Simulation summary

When Ti2CuAl5 (space group P4/mmm) is calculated with DFT-r2SCAN, the mass per unit volume is 4.09 g/cc, the energy above the lowest-energy combination of other phases is -14 meV atom⁻¹, the atomisation energy per atom is 4.34 eV per atom and the DOS(E_F) is 0.33 per eV per atom.

We ran DFT-PBEsol on BST 50/50 (space group Pmm2) (P = 9 GPa) and found that its relative permittivity ε_r (electronic contribution, averaged over directions) is 6.497 and its long-wavelength index of refraction (isotropic average) is 2.549. Measurements on Ba0.5Sr0.5TiO3 (alloy, Pm-3m) find an electronic permittivity of 5.48 (298 K, square of refractive index, film deposited at 50% OMR, refractive index squared) and a refractive index of 1.97 (film, at 800 nm).